Computed values

According to r²SCAN, MgGaAlO4 in P4122 has a mean Bader charge (Mg) of 1.75 e, a mean Bader charge (Ga) of 1.94 e, a mean Bader charge (Al) of 2.59 e and a mean Bader charge (O) of -1.57 e.
At the r²SCAN level, AlGa3Ca2 in Cm, no. 8 shows a mean Bader charge (Ca) of 1.32 e, a mean Bader charge (Ga) of -1.06 e and a mean Bader charge (Al) of 0.53 e.
According to r²SCAN, GaMn7N2 in P4/mmm, no. 123 has a mean Bader charge (Mn) of 0.56 e, a mean Bader charge (Ga) of -0.60 e and a mean Bader charge (N) of -1.67 e.
According to r2SCAN+rVV10, PuLi2Cs2Te4 in C2/m, no. 12 has a mean Bader charge (Cs) of 0.76 e, a mean Bader charge (Li) of 0.87 e, a mean Bader charge (Pu) of 1.65 e and a mean Bader charge (Te) of -1.23 e.
At the r2SCAN+rVV10 level, PbNa3K3Cl8 in R-3m, no. 166 shows a mean Bader charge (K) of 0.85 e, a mean Bader charge (Na) of 0.89 e, a mean Bader charge (Pb) of 1.27 e and a mean Bader charge (Cl) of -0.81 e.
According to r²SCAN, Ga3MnZr3Ge2 in P-62m, no. 189 has a mean Bader charge (Zr) of 1.38 e, a mean Bader charge (Mn) of -0.48 e, a mean Bader charge (Ga) of -0.24 e and a mean Bader charge (Ge) of -1.47 e.
At the r²SCAN level, Rh7Mg4Ge6 in Im-3m, no. 229 shows a mean Bader charge (Mg) of 1.65 e, a mean Bader charge (Rh) of -0.84 e and a mean Bader charge (Ge) of -0.12 e.
At the r2SCAN+rVV10 level, Mn3PSe8 in R-3m, no. 166 shows a mean Bader charge (Mn) of 1.13 e, a mean Bader charge (P) of 0.52 e and a mean Bader charge (Se) of -0.49 e.
According to r²SCAN, InGa3Sn2 in Cmmm has a mean Bader charge (In) of 0.15 e, a mean Bader charge (Ga) of -0.05 e and a mean Bader charge (Sn) of 0.00 e.
At the r²SCAN level, ZrRuSi in Pnma shows a mean Bader charge (Zr) of 1.64 e, a mean Bader charge (Ru) of -1.30 e and a mean Bader charge (Si) of -0.34 e.
According to r²SCAN, LaRhN in P42/mmc has a mean Bader charge (La) of 1.71 e, a mean Bader charge (Rh) of -0.31 e and a mean Bader charge (N) of -1.40 e.
At the r²SCAN level, ZnPO3F in P-1, no. 2 shows a mean Bader charge (Zn) of 1.46 e, a mean Bader charge (P) of 3.91 e, a mean Bader charge (O) of -1.51 e and a mean Bader charge (F) of -0.83 e.
According to r²SCAN, Sc4PTeSe2 in P2/m, no. 10 has a mean Bader charge (Sc) of 1.60 e, a mean Bader charge (P) of -2.04 e, a mean Bader charge (Te) of -1.36 e and a mean Bader charge (Se) of -1.51 e.
At the r2SCAN+rVV10 level, C7H6Cl2O3S in P-1, no. 2 shows a mean Bader charge (C) of 0.41 e, a mean Bader charge (H) of 0.19 e, a mean Bader charge (O) of -1.22 e, a mean Bader charge (S) of 0.07 e and a mean Bader charge (Cl) of -0.21 e.
At the r²SCAN level, ZrPdCu4 in F-43m shows a mean Bader charge (Zr) of 1.70 e, a mean Bader charge (Pd) of -0.69 e and a mean Bader charge (Cu) of -0.25 e.
At the r2SCAN+U level, HgZnNi2F8 in Cmmm shows a mean Bader charge (Hg) of 1.36 e, a mean Bader charge (Zn) of 1.54 e, a mean Bader charge (Ni) of 1.51 e and a mean Bader charge (F) of -0.74 e.